With r²SCAN, we obtain for the (10-11) surface plane of Ca5V3O12(O2) (P63/m) (O (out of 4 O) termination above a half-occupied layer of Ca, a half-occupied layer of O and CaVO and, on the other side, a half-occupied layer of O termination above a half-occupied layer of Ca, 3 O (out of 4 O) and CaVO) an average surface energy of 0.73 J/m2 and an isotropic part of the mean tensile surface stress of 0.6 N/m.